Simulation summary

Formula & Symmetry & Theory & Remark & Total spin moment per formula unit [μB] \\
\hline
Cs8HfMo6O24 & C2/m & DFT-r2SCAN & - & 0.00 \\
W9C & Pmn2_1 & DFT-r2SCAN & - & 0.00 \\
Cs4EuSi2Te6 & P-31m & DFT-PBE & - & 7.00 \\
BeNiF6 & R-3 & HSEsol & - & 0.00 \\
B2 HfRu & - & PBE0 & - & 0.00 \\
BeAlP2 & I-42d & DFT-r2SCAN & - & 0.00 \\
RbBa2I5 & Cmcm & DFT-PBE & - & 0.00 \\
filled skutterudite BaIr4As12 & - & r²SCAN+rVV10 & - & 0.00 \\
GdGa2 & P6/mmm & DFT-PBEsol & other calculations of this phase find no net moment & 7.15 \\
Ta3Co2In3 & P-62m & v2-sregTM & another spin order may be lower & 2.04 \\
ZrV2SeS5 & Cm & r²SCAN+rVV10 & another spin order may be lower & 2.04 \\
Mn2Fe5Cu & P4/mmm & DFT-r2SCAN & the magnetic order is undecided & 0.00 \\
CsCrV2O7 & P2/c & r²SCAN+U & the magnetic order is undecided & 3.00 \\
Ni9Ga2Te & P4/mmm & DFT-r2SCAN & - & 1.87 \\
VFe & Imma & r²SCAN+SOC & doubtful; another spin order may be lower & 1.13 \\
CsYO2 & P6_3/mmc & r²SCAN+rVV10 & - & 0.00 \\
HfMo & Pm-3m & r²SCAN+rVV10 & - & 0.00 \\
LiBeAlO3 & R3m & DFT-r2SCAN & - & 0.00 \\
GdScO3 & R-3c & DFT-r2SCAN & - & 0.00 \\
TiVO4 & Pmn2_1 & WC & - & 0.99 \\
Eu3Ni4Al4 & I-43m & PBE+U & another spin order may be lower & 21.32 \\
CuTaO3 & R-3 & DFT-HSE06 & - & 0.00 \\
BeZnB4C4 & Pm & DFT-r2SCAN & - & 0.00 \\
perovskite CaRhO3 & Pnma & DFT-r2SCAN & - & 1.0 \\
BaSrO2 & R-3m & DFT-r2SCAN & - & 0.00 \\
NaAgNb2O6 & R3 & DFT-r2SCAN & - & 0.00 \\
Nb3Co2Al3 & P-62m & r²SCAN+rVV10 & another spin order may be lower & 2.24 \\
SrCu2SnSe4 & Ama2 & DFT-r2SCAN & - & 0.00 \\
Fe3OsO7 & P-1 & r²SCAN+U & - & 2.00 \\
Mn12Ge2SnSi & Fm-3 & HISS & another spin order may be lower & 48.78 \\
ScMgSb & P4/nmm & r²SCAN+rVV10 & - & 0.00 \\
MnFeCo16 & C2/m & HISS & another spin order may be lower & 36.94 \\